DFT results

When SrSe (Fm-3m) is measured, the smallest direct gap is 4.47 eV (NaCl structure, 2 K, at X). r²SCAN+D3(BJ) gives rock-salt strontium monoselenide a computed smallest direct gap of 3.239 eV. HSE06@PBE predicts that vacancy-ordered double perovskite caesium hexachlorogermanate (on the lattice of Cs2SnCl6) has a computed smallest direct gap of 3.573 eV.